## BaRu₂Xe₅F₂₂ [Fmmm]
r²SCAN results
fluorine 2p occupation number per atom: 5.5
centre of gravity of the occupied F 2p states with respect to the top of the valence band: -2.87 eV

## Rh₄PdZn₅ [P4/mmm]
r²SCAN results
rhodium 4d occupation number per atom: 8.7
barycentre of the filled part of the Rh 4d band referenced to the Fermi energy: -1.94 eV
palladium 4d occupation number per atom: 9.6
barycentre of the filled part of the Pd 4d band referenced to the Fermi energy: -3.04 eV
zinc 3d occupation number per atom: 10
barycentre of the filled part of the Zn 3d band referenced to the Fermi energy: -6.81 eV